First-principles data

ScAl₃CO₄ (R3m); r2SCAN; density 3.44 g/cm³; energy above competing phases 193 meV/atom; cohesive energy 6.26 eV/atom
layered LiNbO₂, +1.5% equibiaxial strain in (0001), other strain components zero; HSE06@PBE; theoretical smallest direct gap 2.331 eV